First-principles data

NiAs-type BeTe in P63/mmc
functional: r2SCAN meta-GGA
net moment: 0.00 μB per formula unit

Ta$_5$Cr$_5$N$_{12}$ in P321
functional: HSE06 hybrid DFT
remark: another spin order may be lower
total magnetic moment per formula unit: 11.34 μB

TiTaF$_7$ in Pnnm
functional: r²SCAN+U+rVV10
remark: the magnetic order is undecided
total spin moment per formula unit: 1.00 μB

LaYSe$_2$F$_2$ in R-3m
functional: r²SCAN+rVV10
magnetic moment: 0.00 μB/formula unit

HgSn$_4$S$_8$ in R-3m
functional: r²SCAN+rVV10
magnetic moment per formula unit: 0.00 μB

KAgC$_2$O$_5$ in P-1
functional: r²SCANh
net moment per formula unit: 0.00 μB

NdPb4Sb4 in P3m1
functional: r²SCAN+rVV10
remark: 4f moments left out
net moment per formula unit: 0.00 μB

MnAl5 in R-3c
functional: r2SCAN meta-GGA
total magnetic moment per formula unit: 0.00 μB

B2 ZrRu
functional: RPBE
net moment per formula unit: 0.00 μB

AgNi in P4/mmm
functional: r2SCAN meta-GGA
net magnetic moment per formula unit: 0.39 μB

Ni$_2$AuSn$_2$Sb$_2$ in R-3m
functional: r2SCAN meta-GGA
net magnetic moment per formula unit: 0.00 μB

PrNiO3 in Pnma
functional: r²SCAN+U
remark: 4f moments left out
total spin moment per formula unit: 1.0 μB